DFT results

Ti8Sb in I4/mmm by DFT-r2SCAN => mean net atomic charge of Ti from Bader analysis 0.23 e, mean net atomic charge of Sb from Bader analysis -1.68 e
ZrMn4Al8 in I4/mmm by DFT-r2SCAN => d_NN(Mn–Al) 2.54 angstrom, d_NN(Zr–Al) 2.93 angstrom
RbBiSeS in R3m by r2SCAN+rVV10 => d_NN(Bi–S) 2.87 angstrom, d_NN(Bi–Se) 2.94 angstrom, d_NN(Rb–S) 3.34 angstrom
wurtsalt ZnZrN2 in P3m1, O atom occupying a N lattice site, 1a site (0, 0, 0.63), in equilibrium with the host's decomposition products by r2SCAN with HSE06 band edges (remark: further charges may be stable) => formation energy in the +1 charge state with the Fermi level at the valence band maximum -1.24 eV
chalcopyrite CuGaSe2 by DFT-HSE06 => theoretical minimum direct band gap 1.364 eV; vs lab value: band gap = 1.67 eV (chalcopyrite)
NaCaP in P4/nmm by DFT-HSE06 => crystal density 1.830 g/cm3, mean nearest-neighbour distance 2.791 angstrom, lattice parameter a 4.978 angstrom, cell parameter along the c axis 6.888 angstrom, mean bond length between the Ca site and its 4 nearest neighbours 2.849 angstrom
V8C7 in P4_332 by DFT-r2SCAN => modulus of rigidity 190 GPa, modulus of elasticity 458 GPa
Ba2Fe2Ge2N in C2/m by DFT-r2SCAN => modulus of rigidity 30.4 GPa, modulus of elasticity 75.4 GPa, Poisson ratio 0.24, crystal density 5.78 g/cm3, bulk modulus of elasticity 47.3 GPa, universal anisotropic index 0.85